Q: What does r²SCAN give for orthorhombic Hf3Zr3In2 (space group Pmmm, No. 47)?
A: The abs. cross section per particle volume (small sphere in water, 400–700 nm) is 16 μm²/μm³ and the abs. cross section per particle volume (small sphere in water, 700–1350 nm) is 4.2 μm²/μm³.

Q: What does r²SCAN give for cubic Lu2CdO4 (space group Fd-3m, No. 227)?
A: The magnetic moment per atom is 0.00 μB per atom.

Q: What does r²SCAN give for Ni3Sn2Se2 (space group R-3m)?
A: The 3d-projected electron count per Ni site in the occupied bands is 8.9, the normalized first moment of the occupied Ni 3d projected density of states about EF is -1.99 eV, the 5s-projected electron count per Sn site in the occupied bands is 1.7, the normalized first moment of the occupied Sn 5s projected density of states about EF is -7.29 eV, the 5p-projected electron count per Sn site in the occupied bands is 2.4 and the normalized first moment of the occupied Sn 5p projected density of states about EF is -3.78 eV.

Q: What does r²SCAN give for monoclinic Sr5Zn5Ga2 (space group C2/m, No. 12)?
A: The lightness in the CIE L*a*b* color space is 79, the a* value is 6, the CIELAB b* is 7 and the C* value in CIELAB color space is 9.

Q: What does r²SCAN give for Mg5Ag2Ga2 (space group C2/m)?
A: The g(EF) is 0.26 per eV per atom.

Q: What does r²SCAN give for MnPd3Sb (space group P4/mmm)?
A: The Fermi-level density of states g(EF) in the presence of SOC is 0.62 per eV per atom.

Task: estimate the HSE result for C10H7BF2 (space group P21/c).
Answer: computed band-gap energy 3.29 eV

Q: What does r²SCAN give for delta-Ni5Ga3?
A: The λe-ph is 0.18, the share of the total EPC constant due to the three lowest-frequency phonon branches is 24 %, the Tc is 0.00 K, the superconducting critical temperature Tc (anisotropic calculation) is 0.00 K, the electronic heat capacity coefficient renormalised by electron-phonon coupling is 10 mJ/(K² mol of formula units) and the density of states at the Fermi level for both spins is 0.47 per eV per atom.

Task: estimate the r²SCAN result for monoclinic Ba3CaNp2O9 (space group C2/m, No. 12).
Answer: VB1–VB2 splitting in the spin channel of the VBM 0.58 eV

Q: What does r²SCAN+rVV10 give for C12H8Ag2N8O6 (space group C2/c)?
A: The Ag-site Vzz is 12.4 ×10²¹ V/m² and the silver electric field gradient (EFG) asymmetry parameter is 0.95.

Q: What does r²SCAN give for hexagonal Zr3Be4Se (space group P-6m2, No. 187)?
A: The mean atomic volume is 15.3 Å^3/atom.

Task: estimate the r²SCAN result for BeAs2 (space group P21/c) (at 300 K).
Answer: heat-carrier mean free path (median) 380 nm, median vg of heat-carrying phonons 2.9 km/s and thermal-conductivity-weighted median phonon lifetime 120 ps

Q: What does r²SCAN give for Li2PbSiSe3S (space group Cm)?
A: The electron DOS mass mde is 1.1 m_0, the effective conduction band density of states (300 K) is 3e+19 cm^-3, the energy of the next conduction band above the lowest one is 0.53 eV, the hole effective mass mh* is 0.74 m_0, the mdh* is 1.9 m_0 and the effective valence band density of states (300 K) is 6.6e+19 cm^-3.

Q: What does LDA give for tetragonal TiNbMoZn (space group P4mm, No. 99)?
A: The lowest Γ-point phonon frequency excluding acoustic modes (imaginary reported as negative) is 152.5 cm-1.

Task: estimate the r²SCAN+U result for hexagonal cerium phosphate (space group P6_222, No. 180) (T/K = 600).
Answer: lattice thermal conductivity κL 2.1 W/(m·K), κ_lat without phonon-isotope scattering 2.1 W/(m·K), κL at 100 nm grain size 1.8 W/(m·K), lattice thermal diffusivity 0.94 mm²/s, constant-volume heat capacity 2.27 MJ/(m³ K) and heat-capacity-weighted anharmonic phonon linewidth as a percentage of frequency 4.2

Q: What does HSE give for orthorhombic Ba2Mg2B2TeO10 (space group Cmce, No. 64)?
A: The computed band-gap energy is 5.13 eV.